Simulation summary

Compound, Space group, System, Method, Result
HfSnO₄, #65, evaluated at temperature T = 600 K, r2SCAN meta-GGA, frequency at which the normalised accumulated lattice thermal conductivity for 100 nm crystallites reaches 50% 110 1/cm; frequency at which the normalised accumulated lattice thermal conductivity for 100 nm crystallites reaches 90% 287 1/cm
Ag₂HgGeTe₂Se₂, #42, -, r2SCAN+rVV10, Ag 4d PDOS per atom integrated over occupied states 9.8; DOS-weighted average of E − EF over occupied Ag 4d states -3.97 eV; Hg 5d PDOS per atom integrated over occupied states 10; DOS-weighted average of E − EF over occupied Hg 5d states -7.18 eV; Ge 4s PDOS per atom integrated over occupied states 1.4; DOS-weighted average of E − EF over occupied Ge 4s states -9.95 eV